At the r²SCAN+rVV10 level, Ge2H6Zn [P21/c, no. 14] shows a unit cell volume (18 atoms) of 236.9 Å³ and a volume per atom of 13.16 Å³.